Computed values

According to r2SCAN, PtTl₃Rb₃O₈ (space group R3̄m) has a mean Bader basin volume (Rb) of 23.4 Å³, a mean Bader basin volume (Tl) of 17.4 Å³, a mean Bader basin volume (Pt) of 12.9 Å³ and a mean Bader basin volume (O) of 14.0 Å³.